Simulation summary

Within DFT (r2SCAN), fcc platinum is found to have an interband ε2 (3 eV) of 10 and an interband ε2 (5 eV) of 4.3.

Sr5BiNi2O10 [I4/mmm, no. 139] was studied in r²SCAN+U, where its site moments (Ni) equals 1.04 μB.

Within DFT (r2SCAN), Fe4Au [I4/m] is found to have a unscreened plasma energy of free electrons of 6.39 eV, a lowest plasmon of 13.10 eV, a plasmonic quality −ε1/ε2 at 633 nm of 0.45, a sunlight absorbed by an opaque piece of 34 %, a daylight through a 10 nm film of 28 % and a width of hyperbolic range of 0.00 eV.

Within DFT (r2SCAN), CrFe2Ir [I-4m2, no. 119] (remark: metallic, and in good metals electrons carry most of the heat) is found to have a bulk over shear modulus of 2.22, a longitudinal sound speed of 5.00 km/s, a transverse sound speed of 2.65 km/s, a mean sound speed of 2.97 km/s, a Debye temperature of 376 K and a minimum lattice thermal conductivity of 1.0 W/(m K).

Within r²SCAN+rVV10, Y8Ge3PSe3 [R-3m] is found to have a states at the Fermi level per eV per atom of its element (Y 4d) of 0.45, a states at the Fermi level per eV per atom of its element (Ge 4s) of 0.002, a states at the Fermi level per eV per atom of its element (Ge 4p) of 0.14, a states at the Fermi level per eV per atom of its element (P 3p) of 0.013 and a states at the Fermi level per eV per atom of its element (Se 4p) of 0.049.

Measurements on ScTe (hexagonal, P63/mmc) find a density of 5.65 g/cm³ (298 K). scandium monotelluride (ScTe) [P63/mmc, no. 194] was studied in DFT (r2SCAN), where its density equals 5.63 g/cm³, its energy above competing phases equals 17 meV/atom and its states at Fermi level equals 0.59 per eV per atom.

Rh3In2Ga [Cmmm, no. 65] was studied in DFT (r2SCAN), where its states at the Fermi level per eV per atom of its element (Rh 4d) equals 0.40, its states at the Fermi level per eV per atom of its element (In 5s) equals 0.021, its states at the Fermi level per eV per atom of its element (In 5p) equals 0.17, its states at the Fermi level per eV per atom of its element (Ga 4s) equals 0.033 and its states at the Fermi level per eV per atom of its element (Ga 4p) equals 0.14.

NaTlMnCl4 [P21/m, no. 11] was studied in r²SCAN+U+rVV10 shifted to the HSE06 gap, where its refractive index at long wavelengths equals 1.80, its electronic permittivity equals 3.23, its refractive index at 589 nm equals 1.83, its birefringence at long wavelengths equals 0.064, its birefringence at 589 nm equals 0.072 and its Abbe number equals 30.